Compound & Symmetry & System & Method & Result \\
\hline
IGZO (ZnInGaO$_{4}$) & #160 & - & r2SCAN meta-GGA & B$_{0}$ 181 GPa \\
Cs2MnGaS4 & Fddd & - & r2SCAN+rVV10 & hole effective mass along b 1.8 m_0; hole effective mass along a 7.1 m_0 \\
Ir3Rh & Pm-3m & (111) surface, 17.6 Å film & r2SCAN meta-GGA & E$_{surf}$ 2.48 J m⁻² \\
Cs$_{2}$AgRuCl$_{6}$ & #164 & - & r2SCAN+rVV10 & hole eff. mass (ab plane) 3.7 m_0; hole effective mass along c 2.6 m_0 \\